Computed values

RuSeTe in P2$_{1}$3, (001)-oriented surface, 6.2 Å slab; DFT (r2SCAN); surface energy 0.92 J/m²
CrV3S6 in P-1; hybrid DFT (HSE06); theoretical E$_{g}$^dir 1.13 eV
LaScPd$_{2}$Bi$_{2}$ in R3m, temperature: 300, bands: hse06, doping: 20; r2SCAN's bands fitted to HSE06's (with spin-orbit coupling); band gap (+) or band overlap (−) of the band structure used, in HSE06 with SOC 0.17 eV
ordered Al$_{0.5}$In$_{0.25}$Ga$_{0.25}$Te$_{0.5}$Se$_{0.25}$S$_{0.25}$ in Cm; DFT (LDA); formation enthalpy -0.52 eV per atom
La$_{3}$Rh$_{4}$Ga$_{2}$Si$_{2}$ in Immm, (010)-oriented surface, La$_{3}$Rh$_{4}$Ga$_{2}$Si$_{2}$-terminated, with La$_{3}$Rh$_{4}$Ga$_{2}$Si$_{2}$ beneath; DFT (r2SCAN); outward displacement of the outermost Si atoms relative to the slab centre 0.09 Å; outward displacement of the outermost Ga atoms relative to the slab centre -0.09 Å
IrSbTe in P2$_{1}$3; AMSET without the carriers' screening of phonons (r2SCAN's bands fitted to HSE06's, with spin-orbit coupling); μ$_{e}$ (AMSET, 600 K) 38 cm²/Vs; AMSET-calculated power factor (PF) at 600 K, maximised over electron concentration 26.4 μW/(cm K²); Seebeck coefficient calculated with AMSET at 600 K and an electron concentration of 10¹⁹ cm⁻³ -379 μV K⁻¹; maximum n-type thermoelectric figure of merit at 600 K for an assumed κ$_{L}$ 0.73; second-best-axis μ$_{n}$ at 600 K computed with AMSET 38 cm²/Vs; electron POP scattering rate at 600 K (undoped crystal) 47.3 per ps
SrLaPS in R3m; r2SCAN+rVV10; K$_{0}$ 62 GPa
Cu$_{2}$HgSiS$_{4}$ in Pmn2$_{1}$; DFT (LDA); volume per atom 18.3 A^3/atom
Ba$_{2}$(HF)$_{3}$(AsF$_{6}$)(BF$_{4}$)$_{2}$F in P6$_{3}$/mmc; DFT (r2SCAN) (remark: has imaginary modes); wavenumber of the most imaginary phonon mode -47 cm^-1; upper limit of the phonon spectrum 2941 cm^-1
MgHfZn4 in P6/mmm, (0001) surface, ending in 2 Zn over Hf and, on the other side, ending in Mg over 2 Zn; DFT (r2SCAN); average surface formation energy 1.10 J/m²; mean direction-averaged surface stress (tensile positive) 0.6 N/m
MgGaScSe2Te2 in No. 5; PET-MAD-S 1.6 (machine-learned potential); lowest zone-centre optic mode frequency (negative when imaginary) 55.11 cm^-1
La2PdGe in P21/m; DFT (r2SCAN); magnetic moment per atom 0.00 μB per atom
V2Cu5Pd in C222; DFT-PBEsol (remark: not the ground state); magnetic moment per atom 0.36 μB per atom
Mg$_{3}$Au$_{2}$In in Pmc2$_{1}$; DFT (r2SCAN); photon-energy span of the hyperbolic band 0.00 eV; C* 2; L* 89.1; a* 2; b* color value (+ yellow, − blue) 0.0; minimum ħω_p over polarizations 5.38 eV
NdZnSbO in P4/nmm, electrons; r2SCAN + spin-orbit coupling (remark: The undoped crystal's own electrons and holes change the coefficient by 10 μV/K or more up to 10¹⁹ per cm³ at 600 K and up to 10¹⁹ at 900 K, and the second set's often at heavier doping and lower temperature too. Those values hang on the gap, and on giving electrons and holes the same relaxation time. r2SCAN usually makes a gap too narrow. In the DFT code and without spin-orbit coupling, HSE06 gives these bands a gap of 0.83 eV); Seebeck coefficient at 900 K and a carrier concentration of 1e+18 cm⁻³ -60 μV K⁻¹; Seebeck coefficient at 900 K and a carrier concentration of 1e+19 cm⁻³ -140 μV K⁻¹; Seebeck coefficient at 900 K and a carrier concentration of 1e+20 cm⁻³ -145 μV K⁻¹; Seebeck coefficient at 900 K and a carrier concentration of 1e+21 cm⁻³ -91 μV K⁻¹
C$_{7}$H$_{6}$CuN$_{4}$ in Cmcm; r2SCAN+rVV10; in-plane m$_{e}$* 36 m0; m*$_{DOS}$ (electrons) 21 m0; N$_{c}$ at 300 K 2.3e+21 cm^-3; energy separation to the next conduction band of the same spin 2.06 eV; hole effective mass m$_{h}$* 7.8 m0; in-plane effective mass of holes 5.2 m0
Pd$_{2}$Ag$_{2}$Au$_{7}$ in Immm; DFT (r2SCAN); N_4d(E$_{F}$) of Pd in states/(eV·Pd atom) 0.34; N_4d(E$_{F}$) of Ag in states/(eV·Ag atom) 0.069; N_5d(E$_{F}$) of Au in states/(eV·Au atom) 0.088
AgAl$_{5}$Te$_{8}$ in P-42m, electron carriers; HSE06 + spin-orbit coupling; Seebeck coefficient at 300 K and a carrier concentration of 1e+18 cm⁻³ -493 μV K⁻¹; Seebeck coefficient at 300 K and a carrier concentration of 1e+19 cm⁻³ -301 μV K⁻¹; Seebeck coefficient at 300 K and a carrier concentration of 1e+20 cm⁻³ -138 μV K⁻¹; Seebeck coefficient at 300 K and a carrier concentration of 1e+21 cm⁻³ -46 μV K⁻¹
MgZnGa4 in Pmmm; DFT (r2SCAN); formation enthalpy 0.03 eV per atom
film of trigonal NiTe$_{2}$ (0001) on tetragonal Zn$_{3}$P$_{2}$ (101); r2SCAN+rVV10; minimum distance across the interface d$_{min}$ 2.65 Å; interface dipole potential step ΔV 0.12 eV
HfZr3Rh4 in P4/mmm; DFT (r2SCAN); Im ε$_{inter}$ at ħω = 0.5 eV 41; Im ε$_{inter}$ at ħω = 0.75 eV 26; Im ε$_{inter}$ at ħω = 1 eV 20; Im ε$_{inter}$ at ħω = 1.25 eV 15; Im ε$_{inter}$ at ħω = 1.5 eV 12; Im ε$_{inter}$ at ħω = 2 eV 9.3
K2BiPaO6 in Fm-3m; DFT-PBEsol; shear modulus 72 GPa; modulus of elasticity 182 GPa
CuGaBr4 in C2; r2SCANh; volume per atom 29.9 A^3/atom
Sr$_{3}$Cu$_{2}$ in R-3; DFT (r2SCAN); Fermi-level density of states 0.61 per eV per atom